First-principles data

formula	space group	case	method	result	experiment
LiTcRu2Rh2	P-6m2	-	DFT-r2SCAN	calculated band gap Eg 0.00 eV	-
Cs2AgAlC6	Cm	-	DFT-r2SCAN	volume per atom 26.3 Å³ per atom	-
ScTa2O6Br	Cmcm	-	r²SCAN+rVV10	volume per atom 14.9 Å³ per atom	-
MgMnGa	Imma	-	DFT-r2SCAN	volume per atom 16.8 Å³ per atom	-
CaWO4	I41/a	gap: HSE06	the Bethe-Salpeter equation (on r²SCAN's bands, from HSE06's gap)	first bright exciton energy (based on the HSE06 gap) 4.47 eV	-
claudetite II (As2O3)	-	-	an independent-particle absorption spectrum (r²SCAN, shifted to HSE06's gap)	double refraction for 589 nm light 0.068; index of refraction n for 589 nm light 1.94; calculated absorption onset relative to the band gap 0.26 eV	size of the birefringence 0.14 (claudetite, greatest minus least index), refractive index 1.92 (claudetite)
PtSnS	Pca21	-	r²SCAN+rVV10	maximum electron or hole effective mass over all directions 0.76 m0	-
Cs13S2	R-3	-	DFT-r2SCAN	ρ 2.20 g/cm^3; cohesion energy 1.43 eV atom⁻¹	-
Sb2S3	C2/m	sheet, 2 layers	DFT (LDA)	cleavage energy 0.18 J m-2	-
Cr4Mn5Sn2	R-3m	-	DFT-PBEsol	volume per atom 12.2 Å³ per atom	-
Sr(OH)2·H2O	Pmc21	-	r²SCAN+rVV10	ρ 3.19 g/cm^3; energy relative to competing phases 67 meV per atom; cohesion energy 4.09 eV atom⁻¹	-
Hg2GaWO6	Imm2	spin-unpolarized	DFT-r2SCAN	volume per atom 13.6 Å³ per atom	-